We ran SCAN+rVV10 on rutile TaO2 and found that its unit cell volume (Z = 2) is 69.68 Å³. We ran r2SCAN on ZnMn2As2 (space group Cm) and found that its unit cell volume is 189.7 Å³, its number of atoms in the cell is 10 and its volume per atom is 18.97 Å³. When testibiopalladite (PdSbTe) is calculated with PBEsol, the unit-cell volume (Z = 4) is 278.5 Å³ and the volume per atom is 23.21 Å³. We ran r2SCAN+rVV10 on AgSbS (space group Pnma) and found that its unit cell volume is 319.1 Å³, its number of formula units Z is 4 and its volume per atom is 26.59 Å³. We ran r2SCAN on RhYLiSb (space group F-43m) and found that its unit cell volume (16 atoms) is 290.1 Å³. When ZnSe (space group R3m) is calculated with LC-ωPBE, the conventional cell volume (hexagonal axes) is 527.6 Å³ and the number of formula units Z is 12. When Co2Nb (space group Fd-3m) is calculated with PBEsol, the cell volume is 292.2 Å³, the number of formula units Z is 8 and the volume per atom is 12.18 Å³. We ran MACE-MPA-0 (machine-learned potential) on Zn2AgAu (space group P4/mmm) and found that its conventional cell volume (4 atoms) is 64.32 Å³ and its volume per atom is 16.08 Å³. We ran rVV10 on Kr (space group P63/mmc) and found that its volume of the unit cell is 84.52 Å³ and its number of atoms in the cell is 2. When SnSrO3 (space group Imma) is calculated with SevenNet-l3i5 (machine-learned potential), the unit cell volume is 275.7 Å³ and the number of formula units Z is 4. We ran PBEsol on BiCdCa (space group I4/mmm) and found that its cell volume (Z = 4) is 328.9 Å³ and its volume per atom is 27.41 Å³. We ran PBEsol on TaScP2 (space group P4/mmm) and found that its conventional cell volume (Z = 1) is 65.97 Å³.